First-principles data

formula, symmetry, functional, volume of the unit cell (24 atoms) [Å³]
AsPSi2, Cm, PET-OMat-S+D3(BJ) (machine-learned potential), 500.5